{"compound": "BaSr5Mg6", "space_group": "Cmmm", "method": "r2SCAN meta-GGA", "imaginary part of the interband dielectric function at 3 eV": 5.1, "imaginary part of the interband dielectric function at 5 eV": 1.6}
{"compound": "In₂Sc₄CN", "space_group": "P-3m1, No. 164", "method": "r2SCAN meta-GGA", "imaginary part of the interband dielectric function at 3 eV": 8.4, "imaginary part of the interband dielectric function at 5 eV": 8.5}
{"compound": "La₆SbSe₂S₃", "space_group": "C2/m, No. 12", "method": "r2SCAN+rVV10", "imaginary part of the interband dielectric function at 3 eV": 4.5, "imaginary part of the interband dielectric function at 5 eV": 6.3}
{"compound": "Zn₃PtSr₄", "space_group": "Pmm2, No. 25", "method": "r2SCAN meta-GGA", "imaginary part of the interband dielectric function at 3 eV": 4.3, "imaginary part of the interband dielectric function at 5 eV": 3.2}
{"compound": "AlGaPd₂Sr", "space_group": "P4/nmm, No. 129", "method": "r2SCAN meta-GGA", "imaginary part of the interband dielectric function at 0.5 eV": 125, "imaginary part of the interband dielectric function at 0.75 eV": 55, "imaginary part of the interband dielectric function at 1 eV": 32, "imaginary part of the interband dielectric function at 1.25 eV": 22, "imaginary part of the interband dielectric function at 1.5 eV": 17, "imaginary part of the interband dielectric function at 2 eV": 8.9}
{"compound": "Mo₄WNb", "space_group": "Cmmm, No. 65", "method": "r2SCAN meta-GGA", "imaginary part of the interband dielectric function at 0.5 eV": 39, "imaginary part of the interband dielectric function at 0.75 eV": 22, "imaginary part of the interband dielectric function at 1 eV": 26, "imaginary part of the interband dielectric function at 1.25 eV": 31, "imaginary part of the interband dielectric function at 1.5 eV": 32, "imaginary part of the interband dielectric function at 2 eV": 26}
{"compound": "InRhHf", "space_group": "Cmcm, No. 63", "method": "r2SCAN meta-GGA", "imaginary part of the interband dielectric function at 0.5 eV": 66, "imaginary part of the interband dielectric function at 0.75 eV": 56, "imaginary part of the interband dielectric function at 1 eV": 43, "imaginary part of the interband dielectric function at 1.25 eV": 28, "imaginary part of the interband dielectric function at 1.5 eV": 25, "imaginary part of the interband dielectric function at 2 eV": 20}
{"compound": "Nd₂Te₅", "space_group": "Cmcm, No. 63", "method": "r2SCAN+rVV10", "imaginary part of the interband dielectric function at 0.5 eV": 27, "imaginary part of the interband dielectric function at 0.75 eV": 12, "imaginary part of the interband dielectric function at 1 eV": 6.1, "imaginary part of the interband dielectric function at 1.25 eV": 4.1, "imaginary part of the interband dielectric function at 1.5 eV": 3.2, "imaginary part of the interband dielectric function at 2 eV": 2.7}